{"formula": "Sr2SbVO6", "sg": "Amm2", "xc": "PET-OMat-S (machine-learned potential)", "θ_D from elastic constants [K]": 349.8}